Calculated properties

crystal  symmetry  case  method  number of unpaired spins in charge state +1  number of unpaired spins in charge state -1  number of unpaired spins in charge state -2
AlVO4  C2/m, #12  aluminum on the vanadium site  r²SCAN with HSE06 band edges  1  1  0.00